Computed values

1. ordered Fe$_2$Sb$_{0.75}$As$_{0.25}$ in I4mm: HSE06 unit cell volume 391.5 Å³, number of atoms in the cell 24